crystal & symmetry & method & result \\
\hline
rhombohedral Fe$_3$AlC & R-3m & r²SCAN & unit cell volume (hexagonal axes) 166.5 Å³; number of atoms in the cell 15 \\
face-centered cubic platinum & - & r²SCAN & unit cell volume 61.13 Å³; number of atoms in the cell 4 \\
tetragonal Mo$_2$RhNi & P4/mmm & MACE-MPA-0 (machine-learned potential) & unit cell volume 56.13 Å³; number of atoms in the cell 4; volume per atom 14.03 Å³ \\
Au2CdSiSe2Te2 & Fmm2 & PET-MAD-S 1.6+D3(BJ) (machine-learned potential) & unit cell volume (32 atoms) 877.6 Å³ \\
cubic Sr$_8$Zr$_3$TiGe$_4$O$_{24}$ & Pm-3m & PBE0 & unit cell volume 485.2 Å³; number of formula units Z 1; volume per atom 12.13 Å³ \\
tetragonal Ba$_4$SSe$_3$ & P4/mmm & PBEsol & unit cell volume 274.4 Å³; number of formula units Z 1 \\
tetragonal GeSi$_9$ & I-4m2 & MACE-MPA-0 (machine-learned potential) & unit cell volume 413.6 Å³; number of formula units Z 2 \\
tetragonal La$_3$B$_2$ & P4/mbm & r²SCAN & unit cell volume 1961 Å³; number of formula units Z 16; volume per atom 24.51 Å³ \\
tetragonal ordered Sn$_{0.75}$Ge$_{0.25}$ & P-4m2 & PBE & unit cell volume (4 atoms) 133.4 Å³; volume per atom 33.34 Å³ \\
orthorhombic YRu$_3$Si$_2$ & Imma & r²SCAN & unit cell volume 380.2 Å³; number of formula units Z 4 \\
rhombohedral SrGeF & R-3m & PET-MAD-S 1.6 (machine-learned potential) & unit cell volume (hexagonal axes, 18 atoms) 373.8 Å³ \\
CdSe & P3121 & r²SCAN & unit cell volume 152.6 Å³; number of atoms in the cell 6 \\